* barium zirconium silicate (No. 188): r2SCAN volume of the conventional unit cell (Z = 2) 401.2 Å³, volume per atom 14.33 Å³
* SnGeO4 (P2/c): r2SCAN volume of the conventional unit cell 125.3 Å³, number of formula units Z 2
* V2GaC (No. 194): PET-OMat-S (machine-learned potential) volume of the conventional unit cell 96.03 Å³, number of formula units Z 2, volume per atom 12.00 Å³
* NdYAu2Bi4 (P4mm): PBEsol volume of the conventional unit cell (Z = 1) 205.1 Å³, volume per atom 25.64 Å³
* Rb2PdO2 (Cmc21): r2SCAN+D3(BJ)-ATM volume of the conventional unit cell (Z = 4) 362.0 Å³
* HfTi3CN2 (No. 1): PET-OMAD-S (machine-learned potential) volume of the conventional unit cell 159.6 Å³, number of atoms in the cell 14
* VPd5 (No. 65): PBEsol volume of the conventional unit cell 170.6 Å³, number of formula units Z 2
* NbWMo2Si8 (P4/mmm): rev-vdW-DF2 volume of the conventional unit cell (12 atoms) 166.3 Å³
* Mg2GeTiO6 (No. 123): MACE-MPA-0 (machine-learned potential) volume of the conventional unit cell 108.4 Å³, number of formula units Z 1
* 1T-titanium diselenide: optB88-vdW volume of the conventional unit cell (3 atoms) 68.65 Å³, volume per atom 22.88 Å³
* ZrTi2S3Se3 (No. 156): rVV10 volume of the conventional unit cell (9 atoms) 199.0 Å³, volume per atom 22.11 Å³
* hcp Pb (P63/mmc): LDA volume of the conventional unit cell (2 atoms) 58.75 Å³, volume per atom 29.38 Å³
* L10 PtNi (P4/mmm): MEAM (force field) volume of the conventional unit cell (Z = 1) 25.99 Å³, volume per atom 12.99 Å³
* Ti4Ni5Ga (P4/mmm): PBEsol volume of the conventional unit cell (10 atoms) 128.8 Å³
* Sc3InN4 (P21/m): PET-OMat-S (machine-learned potential) volume of the conventional unit cell 190.3 Å³, number of atoms in the cell 16
* ScCuAlSn (No. 47): PBEsol volume of the conventional unit cell 69.55 Å³, number of atoms in the cell 4
* MgGe (No. 123): PBEsol volume of the conventional unit cell 37.42 Å³, number of formula units Z 1, volume per atom 18.71 Å³
* Ca2Th3BAs3 (No. 193): r2SCAN volume of the conventional unit cell (Z = 2) 439.6 Å³
* Pd8Al (No. 139): PBEsol volume of the conventional unit cell 258.8 Å³, number of atoms in the cell 18, volume per atom 14.38 Å³
* FrKI2 (No. 166): PET-MAD-S 1.6 (machine-learned potential) volume of the conventional unit cell (hexagonal axes) 643.0 Å³, number of atoms in the cell 12
* Y8As9S7 (Pm): r2SCAN volume of the conventional unit cell (24 atoms) 506.6 Å³, volume per atom 21.11 Å³
* Ti2TaVS8 (No. 35): PBEsol volume of the conventional unit cell (24 atoms) 448.1 Å³, volume per atom 18.67 Å³
* MgPd2In3 (Cmcm): r2SCAN volume of the conventional unit cell 498.0 Å³, number of atoms in the cell 24, volume per atom 20.75 Å³
* BaPd2Sb2 (No. 123): vdW-DF-C09 volume of the conventional unit cell 125.0 Å³, number of formula units Z 1
* Na2CuIrF7 (Imma): r2SCAN volume of the conventional unit cell 556.2 Å³, number of atoms in the cell 44
* Al2GaAs3 (No. 44): PET-OMat-S (machine-learned potential) volume of the conventional unit cell (Z = 2) 283.6 Å³
* TaMo3 (No. 71): HSE06 volume of the conventional unit cell 255.4 Å³, number of formula units Z 4, volume per atom 15.96 Å³
* CuPt-ordered Ga2PAs: PBEsol volume of the conventional unit cell (hexagonal axes, 12 atoms) 256.3 Å³
* SrSmGa3O7 (No. 35): r2SCAN volume of the conventional unit cell 670.6 Å³, number of atoms in the cell 48
* HfZr2Ti2N5 (R-3m): PBEsol volume of the conventional unit cell (hexagonal axes) 322.4 Å³, number of atoms in the cell 30, volume per atom 10.75 Å³
* Sc3CuGa5 (P-62m): LDA volume of the conventional unit cell 145.7 Å³, number of formula units Z 1, volume per atom 16.19 Å³
* SrLa (No. 221): r2SCAN volume of the conventional unit cell (Z = 1) 90.72 Å³, volume per atom 45.36 Å³